Q: What does RPBE give for the (001) surface of hafnium zirconium nitride (Hf$_4$ZrN$_5$) (I4/m) (remark: on (001), N next to Hf, H to Hf and N)?
A: The dissociative adsorption barrier of gas-phase NH$_3$ (RPBE) is 0.32 eV, the RPBE energy barrier for NH$_3$ dissociation from the molecularly adsorbed state is 0.93 eV and the RPBE transition-state energy for NH$_3$ dissociation is 0.32 eV.